Computed values

crystal & symmetry & theory & average on-site harmonic force constant for magnesium [N/m] & average on-site harmonic force constant for cobalt [N/m] & average on-site harmonic force constant for chromium [N/m] & average on-site harmonic force constant for sulfur [N/m] \\
\hline
Mg2Co3CrS8 & R-3m & r2SCAN & 122 & 237 & 208 & 167 \\